First-principles data

Within r2SCAN, Rb2CrO4 (Pnma) is found to have a distance to the next valence band of 0.00 eV.
MgSeO3·2H2O (P21/c) was studied in r2SCAN, where its distance to the next valence band equals 0.00 eV.
BaLaAlSe4 (P21/m) was studied in r2SCAN+rVV10, where its distance to the next valence band equals 0.28 eV.
CaAsO2Cl (P21/m) was studied in r2SCAN, where its distance to the next valence band equals 0.85 eV.